La3ZnSi2 [Pnma] by r2SCAN -> principal EFG component V$_{zz}$ at the Zn site 1.95 ×10²¹ V/m², asymmetry parameter of the electric field gradient at Zn 0.18, magnitude of the Zn quadrupole coupling constant 5.77 MHz, frequency of the uppermost Zn NQR line 1.72 MHz
ZrCr6Ge6 [P6/mmm] by PBEsol -> ΔE$_{f}$ -0.3 eV per atom
C6H4CoN4O2 [P212121] by r2SCAN+rVV10 -> bulk/shear modulus ratio 2.09, longitudinal elastic wave velocity (v$_{l}$) 3.80 km s⁻¹, transverse elastic wave velocity v$_{t}$ 2.05 km s⁻¹, average sound velocity 2.29 km s⁻¹, T$_{Debye}$ 309 K, amorphous limit of the lattice thermal conductivity 0.90 W m-1 K-1
Zr$_{2}$TaGe$_{2}$ (zirconium tantalum germanide) [#127] by the Boltzmann equation for a metal (r2SCAN, scaled by Ziman's formula, with PBEsol's spin-orbit correction) -> r2SCAN Ziman electron-phonon resistivity at 77 K, SOC-corrected where applicable 3.03 micro-ohm cm
BiNiPuO$_{6}$ (bismuth nickel plutonium oxide) [#163] by r2SCAN+U -> ΔE$_{f}$ -1.9 eV per atom
NaBiMoO$_{4}$(SO$_{4}$) [#82] by r2SCAN shifted to the HSE06 gap -> index of refraction at 589 nm for light polarized perpendicular to the c-axis 2.10, refractive index along the c axis at 589 nm 2.11
chalcopyrite ZnGeP2 [I-42d] by derived from DFT (r2SCAN) -> r²SCAN bandgap before the G₀W₀ correction 1.43 eV
orthorhombic yttrium fluoride, hole-type charge carriers by r2SCAN+SOC (remark: The holes are so heavy that they may hop rather than move in bands, which the calculation assumes) -> 900 K Seebeck coefficient when doped to 1e+18 carriers per cubic centimeter 921 μV K⁻¹, 900 K Seebeck coefficient when doped to 1e+19 carriers per cubic centimeter 722 μV K⁻¹, 900 K Seebeck coefficient when doped to 1e+20 carriers per cubic centimeter 524 μV K⁻¹, 900 K Seebeck coefficient when doped to 1e+21 carriers per cubic centimeter 326 μV K⁻¹